Calculated properties

DFT (r2SCAN) gives ScRhAu2 [#123] an electric field gradient V_zz at Sc of 1.09 ×10²¹ V/m², an EFG asymmetry parameter η at the Sc site of 0.00, a magnitude of C_Q(Sc) of 5.79 MHz, a highest pure quadrupole resonance frequency of scandium of 1.24 MHz, an electric field gradient V_zz at Rh of -6.73 ×10²¹ V/m² and an EFG asymmetry parameter η at the Rh site of 0.00.